DFT results

CeAuCd in P6̄2m
functional: r2SCAN meta-GGA
imaginary part of the interband dielectric function at 3 eV: 8.5
imaginary part of the interband dielectric function at 5 eV: 7.1